First-principles data

We ran HSE06 with spin–orbit coupling on holes in Hf3GeO8 in P-43m and found that its S (300 K, doping 1e+18 cm⁻³) is 851 uV/K, its S (300 K, doping 1e+19 cm⁻³) is 653 uV/K, its S (300 K, doping 1e+20 cm⁻³) is 454 uV/K and its S (300 K, doping 1e+21 cm⁻³) is 257 uV/K.
When conduction electrons in AlKAs2O7 in P-1 is calculated with HSE06 with spin–orbit coupling, the S (300 K, doping 1e+18 cm⁻³) is -401 uV/K, the S (300 K, doping 1e+19 cm⁻³) is -210 uV/K and the S (300 K, doping 1e+20 cm⁻³) is -67 uV/K.
When p-type transport in Zn3TeS2 in Cc is calculated with r2SCAN with spin–orbit coupling, the S (300 K, doping 1e+18 cm⁻³) is 464 uV/K, the S (300 K, doping 1e+19 cm⁻³) is 274 uV/K, the S (300 K, doping 1e+20 cm⁻³) is 128 uV/K and the S (300 K, doping 1e+21 cm⁻³) is 48 uV/K.
We ran r2SCAN with spin–orbit coupling on p-type transport in CoB in Pnma (remark: The undoped crystal's own electrons and holes change the coefficient by 10 μV/K or more up to 10²¹ per cm³ at 300 K, up to 10²¹ at 600 K and up to 10²¹ at 900 K, and the second set's often at heavier doping and lower temperature too. Those values, of which some even have their sign reversed, hang on the overlap, and on giving electrons and holes the same relaxation time. r2SCAN can close a real gap. HSE06 gives these bands a gap of 0.11 eV) and found that its S (300 K, doping 1e+18 cm⁻³) is 4 uV/K, its S (300 K, doping 1e+19 cm⁻³) is 6 uV/K, its S (300 K, doping 1e+20 cm⁻³) is 29 uV/K and its S (300 K, doping 1e+21 cm⁻³) is 96 uV/K.
We ran r2SCAN with spin–orbit coupling on holes in Cd4BeS5 in I-4 and found that its S (300 K, doping 1e+18 cm⁻³) is 608 uV/K, its S (300 K, doping 1e+19 cm⁻³) is 411 uV/K, its S (300 K, doping 1e+20 cm⁻³) is 226 uV/K and its S (300 K, doping 1e+21 cm⁻³) is 80 uV/K.
When electrons in CsLaS2 in R-3m is calculated with HSE06 with spin–orbit coupling, the S (300 K, doping 1e+18 cm⁻³) is -527 uV/K, the S (300 K, doping 1e+19 cm⁻³) is -330 uV/K, the S (300 K, doping 1e+20 cm⁻³) is -148 uV/K and the S (300 K, doping 1e+21 cm⁻³) is -39 uV/K.
We ran r2SCAN with spin–orbit coupling on holes in B2CS in I-42d and found that its S (300 K, doping 1e+18 cm⁻³) is 470 uV/K, its S (300 K, doping 1e+19 cm⁻³) is 277 uV/K, its S (300 K, doping 1e+20 cm⁻³) is 110 uV/K and its S (300 K, doping 1e+21 cm⁻³) is 37 uV/K.
We ran r2SCAN with spin–orbit coupling on p-type transport in Al2SbP in P-4m2 (remark: The undoped crystal's own electrons and holes change the coefficient by 10 μV/K or more up to 10¹⁸ per cm³ at 900 K, and the second set's often at heavier doping and lower temperature too. Those values hang on the gap, and on giving electrons and holes the same relaxation time. r2SCAN usually makes a gap too narrow. HSE06 gives these bands a gap of 1.05 eV) and found that its S (300 K, doping 1e+18 cm⁻³) is 359 uV/K, its S (300 K, doping 1e+19 cm⁻³) is 187 uV/K, its S (300 K, doping 1e+20 cm⁻³) is 101 uV/K and its S (300 K, doping 1e+21 cm⁻³) is 54 uV/K.
When holes in CaCdPb in P-62m is calculated with HSE06 with spin–orbit coupling, the S (300 K, doping 1e+18 cm⁻³) is -29 uV/K, the S (300 K, doping 1e+19 cm⁻³) is -29 uV/K, the S (300 K, doping 1e+20 cm⁻³) is -32 uV/K and the S (300 K, doping 1e+21 cm⁻³) is 8 uV/K.
We ran r2SCAN with spin–orbit coupling on p-type transport in orthorhombic NaClO4 (remark: The holes are so heavy that they may hop rather than move in bands, which the calculation assumes) and found that its S (300 K, doping 1e+18 cm⁻³) is 802 uV/K, its S (300 K, doping 1e+19 cm⁻³) is 604 uV/K, its S (300 K, doping 1e+20 cm⁻³) is 406 uV/K and its S (300 K, doping 1e+21 cm⁻³) is 213 uV/K.
We ran HSE06 with spin–orbit coupling on holes in Sb2Te2S in R-3m and found that its S (300 K, doping 1e+18 cm⁻³) is 185 uV/K, its S (300 K, doping 1e+19 cm⁻³) is 88 uV/K and its S (300 K, doping 1e+20 cm⁻³) is 91 uV/K.
When p-type transport in AgDyTe2 in P-42_1m is calculated with DFT-HSE06, the S (300 K, doping 1e+18 cm⁻³) is 375 uV/K, the S (300 K, doping 1e+19 cm⁻³) is 188 uV/K, the S (300 K, doping 1e+20 cm⁻³) is 74 uV/K and the S (300 K, doping 1e+21 cm⁻³) is 43 uV/K.